[r2SCAN+rVV10] SnNa4Te4 (P212121): unit cell volume (Z = 4) = 1137 Å³, volume per atom = 31.57 Å³
[DFT (LDA)] Fe8Mo3Ti (P3m1): unit cell volume = 136.7 Å³, number of atoms in the cell = 12
[PW91] GaAlSr6N6 (P-6): unit cell volume (14 atoms) = 273.8 Å³, volume per atom = 19.56 Å³
[SevenNet-l3i5 (machine-learned potential)] TaNbW8Mo2 (P-1): unit cell volume = 196.5 Å³, number of formula units Z = 1
[DFT (r2SCAN)] niobium tetratelluride (P4/mcc): unit cell volume (Z = 2) = 302.5 Å³
[r2SCAN+rVV10] C20H30Cl2O2P2Pt (P-1): unit cell volume (Z = 1) = 539.2 Å³, volume per atom = 9.460 Å³
[DFT (r2SCAN)] CdSiAsP (I212121): unit cell volume = 360.8 Å³, number of atoms in the cell = 16, volume per atom = 22.55 Å³
[MACE-MPA-0 (machine-learned potential)] SiGe7 (P3m1): unit cell volume = 184.3 Å³, number of formula units Z = 1
[DFT (r2SCAN)] AgPdSc (Cmcm): unit cell volume (Z = 4) = 210.1 Å³
[DFT (PBEsol)] ScMgS2I (I-4m2): unit cell volume (10 atoms) = 262.0 Å³
[PET-OMAD-S (machine-learned potential)] Ga7N2As3Sb2 (R3m): unit cell volume (hexagonal axes) = 871.6 Å³, number of formula units Z = 3
[r2SCAN+rVV10] potassium disulfide (P-62m): unit cell volume = 356.5 Å³, number of atoms in the cell = 12
[DFT (PBEsol)] PtLa (Cmcm): unit cell volume (8 atoms) = 194.7 Å³, volume per atom = 24.34 Å³
[DFT (PBEsol)] CaPdH2 (R-3m): unit cell volume (hexagonal axes, Z = 3) = 168.4 Å³, volume per atom = 14.04 Å³
[HSEsol] CdGdCsSe3 (Cmcm): unit cell volume (Z = 4) = 751.2 Å³
[r2SCAN+rVV10] C13H11FeNO (P-1): unit cell volume = 499.0 Å³, number of formula units Z = 2, volume per atom = 9.240 Å³
[SevenNet-0 (machine-learned potential)] RuMn4Hf5 (P4/mmm): unit cell volume (10 atoms) = 159.3 Å³
[r2SCAN+D3(BJ)] PtSnS3Se (Cm): unit cell volume = 525.8 Å³, number of formula units Z = 4
[DFT (r2SCAN)] Al4Nb (I4/mmm): unit cell volume (Z = 8) = 632.4 Å³
[DFT (r2SCAN)] Ga2SiO5 (Pnnm): unit cell volume = 372.3 Å³, number of formula units Z = 4
[DFT (r2SCAN)] Zr4RuCu (Cmmm): unit cell volume = 230.2 Å³, number of formula units Z = 2
[rev-vdW-DF2] C2H3CuClN (P21/m): unit cell volume (Z = 2) = 201.7 Å³
[MACE-MPA-0 (machine-learned potential)] TiTaGe2Si2 (F222): unit cell volume = 365.4 Å³, number of atoms in the cell = 24, volume per atom = 15.23 Å³
[r2SCAN+D3(BJ)] chalcopyrite CuGaSe2 (I-42d): unit cell volume = 343.3 Å³, number of atoms in the cell = 16